| formula | space group | functional | remark | result |
|---|---|---|---|---|
| Cu₂UO₂(AsO₄)₂ | C2/m | r2SCAN | - | unit cell volume 423.3 Å³; number of formula units Z 2; volume per atom 14.11 Å³ |
| Mo₃S₃Se₂Te | P3m1 | rVV10 | - | cell volume V 185.4 Å³; number of formula units Z 1 |
| Ga₂AlP₃ | I4̄m2 | r2SCAN | - | cell volume 243.8 Å³; number of atoms in the cell 12 |
| SrPd₂In₂ | P4/nmm | PBEsol | - | unit cell volume (Z = 2) 229.6 Å³ |
| ScTa2VRu4 | P4/mmm | r2SCAN | - | unit cell volume 122.5 Å³; number of atoms in the cell 8; volume per atom 15.31 Å³ |
| TiSn₃O₈ | C222 | SCAN+rVV10 | - | volume of the conventional unit cell (Z = 2) 313.4 Å³ |
| ordered LiMg₀.₇₅Hg₀.₂₅ | R3m | r2SCAN | - | volume of the conventional unit cell (hexagonal axes, 24 atoms) 461.5 Å³; volume per atom 19.23 Å³ |
| BaSrN₆Cl₂ | Pm | HSE06 | - | unit-cell volume 185.0 Å³; number of formula units Z 1 |
| TiSiC₂ | R3m | PBE | - | volume of the unit cell (hexagonal axes, 12 atoms) 142.4 Å³ |
| Pb₂HfZrO₆ | P4/mmm | PBEsol | - | unit cell volume 140.9 Å³; number of formula units Z 1 |
| Ge₈Se₇S | P1̄ | r²SCAN+rVV10 | - | unit cell volume 747.5 Å³; number of formula units Z 2 |
| La₃Ga₂ | I4/mmm | MACE-MPA-0 (machine-learned potential) | doubtful: it relaxed to a cell whose proportions differ from the given one's by over 8% | cell volume (10 atoms) 288.8 Å³ |